First-principles data

ZnTi(BO₃)₂ (P2₁/c), H interstitial (Hᵢ), in the growth limit that most favours this defect by r2SCAN with HSE06 band edges (remark: further charges may be stable) -> formation energy with Fermi level in mid gap 0.00 eV
δ-bismuth triborate, substitutional N on the O site (N_O), under growth conditions most conducive to the defect, on the 4a site at (0.02, 0.87, 0.73) by r2SCAN with HSE06 band edges -> formation energy with Fermi level in mid gap 1.85 eV
ScAl₇N₈ (Cm), antisite Sc on the Al sublattice (Sc_Al), under growth conditions most conducive to the defect, on the 2a site at (0.09, 0, 0.67) by r2SCAN with HSE06 band edges -> formation energy with Fermi level in mid gap 0.99 eV
AgCu₃O₂ (R3̄m), substitutional Cl on the O site (Cl_O), in the growth limit that most favours this defect by r2SCAN with HSE06 band edges (remark: further charges may be stable) -> formation energy with Fermi level in mid gap 1.65 eV
SrCuSeF (P4/nmm), substitutional Tm on the Sr site (Tm_Sr), in the growth limit that most favours this defect by r2SCAN with HSE06 band edges (remark: further charges may be stable) -> formation energy with Fermi level in mid gap 1.80 eV
BaCaMgAsP (Cmc2₁), substitutional Tb on the Ca site (Tb_Ca), in the growth limit that most favours this defect by r2SCAN+rVV10 with HSE06 band edges (remark: further charges may be stable) -> formation energy with Fermi level in mid gap 0.05 eV
Ag₂Ti₄O₉ (C2/m), H interstitial (Hᵢ), in equilibrium with the host's decomposition products by r2SCAN with HSE06 band edges -> formation energy with Fermi level in mid gap 0.86 eV
Cu₂Al₂Te₃S (C2), substitutional F on the Te site (F_Te), under growth conditions most conducive to the defect, on the 2a site at (0, 0.73, 0) by r2SCAN+rVV10 with HSE06 band edges -> formation energy with Fermi level in mid gap 2.53 eV